[r²SCAN] Hf1 Y5 Zn6 [Immm, orthorhombic]: cohesive energy per atom with spin-orbit coupling (SOC) = 3.27 eV per atom
[r²SCAN] Ba1 Ga4 Pd4 [I4/m, tetragonal]: ε_2^inter(0.5 eV) = 67, ε_2^inter(0.75 eV) = 61, ε_2^inter(1 eV) = 41, ε_2^inter(1.25 eV) = 25, ε_2^inter(1.5 eV) = 17, ε_2^inter(2 eV) = 13
[r²SCAN] Zr3MoMn8 [P1]: μ_0M = 0.30 T, DOS spin polarization at E_F = -13 %
[r²SCAN + SOC] TlAlMo2O8 [P-3m1], holes: maximum PF/τ at 300 K = 15 ×10¹⁰ W/(m K² s), maximum PF/τ at 600 K = 24 ×10¹⁰ W/(m K² s), maximum PF/τ at 900 K = 27 ×10¹⁰ W/(m K² s)
[r²SCAN] Ca3 O7 Ti2 [Pnma, orthorhombic] (remark: without LO-TO splitting): maximum zone-center phonon frequency (no LO-TO splitting) = 809 cm^-1
[r²SCAN+rVV10] WS2(0001) (P63/mmc) covered by ZnSnF6(01-12) (R-3): work of separation (WoS) = 0.203 J/m2, shortest interfacial contact distance = 2.88 Å, interface dipole potential = 0.252 eV
[r²SCAN+rVV10] Bi1 W1 [Cmce, orthorhombic]: volume = 24.4 A^3/atom
[PBEsol] O1 Sc2 Y6 [Fm-3m, cubic]: bulk modulus = 54 GPa
[r²SCAN] zircon-type LuPO4 [I41/amd], at 600 K: median free path of the heat carriers = 35 nm, v_median of heat-carrying phonons = 3.3 km s⁻¹, median heat-carrier lifetime = 11 ps
[r²SCAN] C1 Nb2 Si1 [P63/mmc, hexagonal]: magnetic moment = 0.00 μB/atom
[r²SCAN+U] Cr1 F5 K2 O1 [Cmcm, orthorhombic]: volume = 15.0 A^3/atom
[r²SCAN] Pb1 Sr1 [Cmcm, orthorhombic]: reflectance at a wavelength of 450 nm = 53 %, reflectance at a wavelength of 550 nm = 49 %, reflectance at a wavelength of 633 nm = 48 %, reflectance at a wavelength of 650 nm = 47 %
[r²SCAN] Ca1 Ga1 Pt1 Sn1 [Cmc21, orthorhombic]: unscreened intraband plasma energy = 4.49 eV, smallest principal Drude plasma energy ħω_p = 3.95 eV, ħω of the lowest plasmon = 13.51 eV, plasmonic figure of merit −ε′/ε″ at 633 nm = 0.09, solar absorptance at zero transmittance = 43 %, luminous transmittance T_lum for a 10 nm thin film = 31 %
[r²SCAN] Po1 S2 Sn6 Te3 [C2/m, monoclinic]: volume = 30.3 A^3/atom
[r²SCAN] Cu3 Zn2 [Fdd2, orthorhombic]: elastic constant C11 = 240 GPa, elastic constant C12 = 76.6 GPa, elastic constant C13 = 101 GPa, elastic constant C22 = 252 GPa, elastic constant C23 = 90.6 GPa, elastic constant C33 = 219 GPa
[r²SCAN] Sr2Au6GeSi [Pmmn]: formation energy = -0.55 eV per atom